First-principles data

When rhombohedral Hf₃C₂ [R3̄m] is calculated with r2SCAN+rVV10, the unit cell volume (hexagonal axes, Z = 3) is 221.4 Å³ and the volume per atom is 14.76 Å³.

We ran DFT-PBEsol on RhPb2 [Fddd] and found that its unit cell volume (Z = 16) is 1049 Å³.

When α-Bi2O2(SeO3) [Aem2] is calculated with DFT-PBEsol, the unit cell volume (Z = 8) is 1017 Å³.

When tetragonal V₂Ga [I4/mmm] is calculated with DFT-PBEsol, the unit cell volume (6 atoms) is 80.73 Å³.

When rhombohedral Co₄Ni₂Al₉ [R3] is calculated with PET-OMat-S (machine-learned potential), the unit cell volume (hexagonal axes) is 617.0 Å³ and the number of formula units Z is 3.

When tetragonal Cs₂NaGdHF₅ [I4mm] is calculated with DFT-r2SCAN, the unit cell volume is 379.0 Å³ and the number of atoms in the cell is 20.

We ran HSEsol on orthorhombic ReVB₂ [Amm2] and found that its unit cell volume is 73.19 Å³ and its number of formula units Z is 2.

We ran DFT-r2SCAN on trigonal MgZnInSn [P3m1] and found that its unit cell volume (Z = 1) is 96.31 Å³ and its volume per atom is 24.08 Å³.

We ran DFT-r2SCAN on cubic KMnH₃ [Pm3̄m] and found that its unit cell volume (Z = 1) is 61.35 Å³.

When tetragonal Pb₂SSe [P4/mmm] is calculated with DFT-PBE, the unit cell volume is 114.6 Å³ and the number of formula units Z is 1.

We ran DFT-r2SCAN on half-Heusler YPtSb and found that its unit cell volume (Z = 4) is 285.5 Å³.

We ran DFT-r2SCAN on tetragonal ErS₂ [I4/mmm] and found that its unit cell volume is 230.8 Å³ and its number of formula units Z is 4.

When double perovskite Ba₂ScNbO₆ is calculated with DFT-r2SCAN, the unit cell volume is 559.2 Å³ and the number of atoms in the cell is 40.

When orthorhombic ThNiHg [Cmcm] is calculated with DFT-r2SCAN, the unit cell volume (Z = 4) is 260.5 Å³ and the volume per atom is 21.71 Å³.

When orthorhombic Cd₂SnSe₄ [P222₁] is calculated with r2SCAN+rVV10, the unit cell volume (Z = 2) is 408.2 Å³.

We ran DFT-r2SCAN on rhombohedral TiW₈ [R3̄] and found that its unit cell volume (hexagonal axes, 27 atoms) is 427.7 Å³ and its volume per atom is 15.84 Å³.

We ran MACE-MPA-0 (machine-learned potential) on orthorhombic Ni₂GeSi [Pmm2] and found that its unit cell volume is 49.48 Å³, its number of atoms in the cell is 4 and its volume per atom is 12.37 Å³.

When tetragonal SrMgHfPt₂ [I4̄m2] is calculated with r2SCAN+SOC, the unit cell volume (Z = 2) is 223.5 Å³.

We ran r2SCAN+rVV10 on monoclinic GeIBr [C2/m] and found that its unit cell volume (Z = 4) is 395.1 Å³ and its volume per atom is 32.93 Å³.

We ran r2SCAN+D4 on orthorhombic In₂GaAl₂As₅ [Imm2] and found that its unit cell volume is 493.8 Å³ and its number of atoms in the cell is 20.

When monoclinic Ca₃Cr₂O₈ [C2] is calculated with r2SCAN+U, the unit cell volume (Z = 2) is 324.2 Å³.

We ran DFT-PBE on tetragonal GaInN₂ [P4̄m2] and found that its unit cell volume is 55.25 Å³ and its number of formula units Z is 1.

We ran DFT-PBE on monoclinic HfWZr₂Si₄ [Pm] and found that its unit cell volume is 133.0 Å³ and its number of formula units Z is 1.

We ran r2SCAN+rVV10 on cubic AgSn₄As₃ [P4̄3m] and found that its unit cell volume (Z = 1) is 241.0 Å³.

When monoclinic MgCd₂STe₂ [Cm] is calculated with r2SCAN+D3(BJ)-ATM, the unit cell volume (12 atoms) is 366.8 Å³.

We ran r2SCAN+rVV10 on orthorhombic Ag₂SiO₃ [Pca2₁] and found that its unit cell volume (48 atoms) is 634.1 Å³.

We ran DFT-HSE06 on triclinic CdZnSi₂Sb₃P [P1] and found that its unit cell volume is 211.5 Å³ and its number of atoms in the cell is 8.

When LuPd3 [Pm-3m] is calculated with r2SCANh, the unit cell volume is 66.20 Å³ and the number of formula units Z is 1.

We ran r2SCAN+U+rVV10 on triclinic Li₂SrMnCl₈ [P1̄] and found that its unit cell volume is 280.9 Å³ and its number of atoms in the cell is 12.

When PbO-type FeSe is calculated with LAK, the unit cell volume is 94.12 Å³, the number of formula units Z is 2 and the volume per atom is 23.53 Å³.

We ran DFT-PBEsol on Sn2Te [P63/mmc] and found that its unit cell volume (6 atoms) is 174.1 Å³.

When Zr5C2P3 [R-3m] is calculated with MACE-MPA-0 (machine-learned potential), the unit cell volume (hexagonal axes, Z = 3) is 479.0 Å³ and the volume per atom is 15.97 Å³.